titanium niobium cobalt germanide (TiNb2Co4Ge4) in #44
functional: DFT-PBEsol
volume of the conventional unit cell: 296.0 Å³
number of formula units Z: 2

wurtzite boron phosphide
functional: DFT-PBEsol
volume of the conventional unit cell (Z = 2): 46.20 Å³
volume per atom: 11.55 Å³

BaSr3Mg2Sb2As2 in Cm
functional: r2SCAN+SOC
volume of the conventional unit cell: 653.6 Å³
number of atoms in the cell: 20

Pt9AlGa2 in P-3m1
functional: mBEEF
volume of the conventional unit cell: 170.8 Å³
number of formula units Z: 1
volume per atom: 14.24 Å³

magnesium cadmium zinc oxide (Mg6CdZnO8) in #10
functional: DFT (r2SCAN)
volume of the conventional unit cell: 157.2 Å³
number of formula units Z: 1

luberoite (Pt5Se4)
functional: optB86b-vdW
volume of the conventional unit cell: 339.8 Å³
number of atoms in the cell: 18

rubidium lithium bromide (RbLi3Br4) in #31
functional: r2SCAN+rVV10
volume of the conventional unit cell: 463.5 Å³
number of formula units Z: 2
volume per atom: 28.97 Å³

HfTi2S5Se in #156
functional: rVV10
volume of the conventional unit cell: 190.6 Å³
number of atoms in the cell: 9